crystal & symmetry & theory & remark & magnetic moment [μB/formula unit] \\
\hline
Co2NiCu & I4/mmm & LDA (VWN) & another spin order may be lower & 3.72 \\